DFT results

Task: estimate the r²SCAN shifted to the HSE06 gap result for Sm₂PdO₄ (Cmce).
Answer: refractive index at long wavelengths 2.37, electronic permittivity 5.61, refractive index at 589 nm 2.67, birefringence at long wavelengths 0.465, birefringence at 589 nm 0.816 and onset of direct absorption at 1 per μm 2.51 eV

Task: estimate the r²SCAN + spin-orbit coupling result for Ag₅BiF₈ (I4̄m2) (remark: The holes are so heavy that they may hop rather than move in bands, which the calculation assumes).
Answer: undoped conductivity over relaxation time (900 K) 0.00024 ×10¹⁸ per Ω m s